We ran DFT (r2SCAN) on SnIn2Ag2S6 (C2/m, #12) and found that its atomic volume is 22 Å3/atom. We ran DFT (r2SCAN) on In4SrLi (Immm, #71) and found that its rms Fermi velocity is 8.53 10⁵ m/s, its plasma frequency ωp along a is 4.27 eV, its ħω_p,b is 4.12 eV and its c-axis plasma energy ħω_p is 4.07 eV. When SrFeIO6 (P312) is calculated with DFT (r2SCAN), the Fe 3d orbital occupancy per atom is 5.7, the barycentre of the filled part of the Fe 3d band referenced to the valence band edge Ev is -4.11 eV, the I 5p orbital occupancy per atom is 1.4, the barycentre of the filled part of the I 5p band referenced to the valence band edge Ev is -6.74 eV, the O 2p orbital occupancy per atom is 5.0 and the barycentre of the filled part of the O 2p band referenced to the valence band edge Ev is -3.06 eV. We ran r2SCAN+rVV10 on C32H26Mn2N4O10 (P-1, #2) and found that its bulk elastic modulus is 20 GPa. We ran r2SCAN+rVV10 on Bi3CuBa (Pmn21, #31) and found that its shortest Cu–Bi distance is 2.62 Å and its shortest Ba–Bi distance is 3.39 Å. We ran hybrid DFT (HSE06) on Li3NaH4Se4 (P2, #3) and found that its theoretical minimum direct band gap is 3.834 eV. When SnCrAgSe4 (Imma, #74) is calculated with DFT (r2SCAN), the electric field gradient Vzz at Sn is -2.97 ×10²¹ V/m² and the electric field gradient asymmetry η at the tin nucleus is 0.26. We ran DFT (r2SCAN) on V2RuGa (Immm) and found that its Ga 4p orbital occupancy per atom is 2.5 and its centroid of the occupied Ga 4p PDOS (EF = 0) is -3.45 eV.